We ran Boltzmann equation in r²SCAN, with O's mass set to 24 on TmHO (P21/c) (temperature: 300, mass of: O, mass: 24.0) and found that its share of κ$_{lat}$ due to interband phonon tunnelling at 300 K (r2SCAN, Boltzmann equation, mass substitution on one element) is 1.09 %, its four-phonon contribution to the total scattering rate of heat-carrying phonons at 300 K with one element's mass modified (BTE, r2SCAN) is 3.0 %, its phonon mean free path at 50% cumulative lattice thermal conductivity at 300 K (BTE, r2SCAN, one element's mass changed) is 112.6 nm, its lattice thermal conductivity along the a axis at 300 K from the Boltzmann transport equation in r2SCAN with the atomic mass of one element changed is 13.51 W/(m·K), its κ$_L$ along b at 300 K (r2SCAN, phonon BTE, modified mass for one element) is 22.65 W/(m·K) and its c-axis lattice thermal conductivity at 300 K from the Boltzmann transport equation in r2SCAN with the atomic mass of one element altered is 26.51 W/(m·K).